DFT results

crystal, space group, theory, remark, ΔH_f [eV atom⁻¹]
AuBiAs, P3m1, RPA@r²SCAN, -, 0.09
orthorhombic intermetallic MgPt2, Pnma, LDA, doubtful: it includes the strain energy of another functional's geometry, -0.66
orthorhombic ScTi2N (scandium titanium nitride), Cmmm, r²SCAN+rVV10, -, -1.06
Mg30CoAlO32, P4/mmm, r²SCAN+U, -, -2.98
Co2Al4O9, P-3c1, r2SCAN, -, -2.62
trigonal TiVGaN (titanium vanadium gallium nitride), P-3m1, r2SCAN, -, -1.09
trigonal intermetallic CoPdNi4, P3m1, r²SCAN+rVV10, doubtful: it includes the strain energy of another functional's geometry, 0.06
monoclinic intermetallic Pd2Cu2Zn3, C2/m, r2SCAN, -, -0.34